Computed values

Task: estimate the LDA result for InGa2AlP4 in Cm.
Answer: conventional cell volume (16 atoms) 339.6 Å³

Task: estimate the PBEsol result for MnW2Ti in F-43m, no. 216.
Answer: unit cell volume (16 atoms) 228.0 Å³

Task: estimate the r2SCAN result for Tm3ScTe6 in C2/m.
Answer: volume of the unit cell 651.6 Å³ and number of atoms in the cell 20

Q: What does PBE give for titanium aluminide (TiAl) in P-6m2, no. 187?
A: The cell volume V is 33.34 Å³ and the number of formula units Z is 1.